DFT results

Rb$_2$CuTaSe$_4$ in Fddd, #70, native selenium interstitial by r²SCAN+rVV10 with HSE06 band edges → emission width at 300 K (hole capture at charge -1) 0.50 eV
Ba$_2$CuO$_2$Cl in R$\bar{3}$m, #166, free carriers (electrons) by r²SCAN + SOC → highest power factor over relaxation time (300 K) 16 ×10¹⁰ W/(m K² s), highest power factor over relaxation time (600 K) 33 ×10¹⁰ W/(m K² s), highest power factor over relaxation time (900 K) 42 ×10¹⁰ W/(m K² s)
rhombohedral Sb(0001) on cubic Nb(110), coincidence cell 2 by r²SCAN+rVV10 → work of separation 2.26 J/m², shortest distance across 2.74 Å, contact potential -0.213 eV
La8GaAl2 in C2/m by DFT-r2SCAN → electrons per atom (filled shells, La 5d) 2.3, band centre from the Fermi level (filled shells, La 5d) -1.19 eV, electrons per atom (filled shells, La 4f) 0.1, band centre from the Fermi level (filled shells, La 4f) -0.82 eV, electrons per atom (filled shells, Ga 4s) 1.2, band centre from the Fermi level (filled shells, Ga 4s) -5.96 eV
Sc$_2$O in I4$_1$/amd, #141 by DFT-r2SCAN → resistivity at 300 K (a) 63 μΩ cm, resistivity at 300 K (c) 40 μΩ cm
Sr$_3$IrN$_3$ in P6$_3$/m, #176 by DFT-PBEsol → density of states within about 0.4 eV of the Fermi level 0.611 states/eV per atom
HfNbMnFe in P4mm by DFT-r2SCAN → field gradient Vzz (Fe) -0.64 ×10²¹ V/m², field gradient's asymmetry (Fe) 0.00
B$_4$N$_3$As in Amm2, #38 by DFT-r2SCAN → density of states within about 0.2 eV of the Fermi level 0.013 states/eV per atom